Calculated properties

When Al3NPAs [Imm2] is calculated with r²SCAN, the longest N–neighbour distance in the first coordination sphere is 2.030 angstrom.
We ran r2SCAN+D3(BJ) on monoclinic C18H8N4Te2 [C2/m] (-2% biaxial strain in the (001) plane) and found that its longest N–neighbour distance in the first coordination sphere is 1.364 angstrom and its relative change in the (001) interplanar spacing is 0.854 %.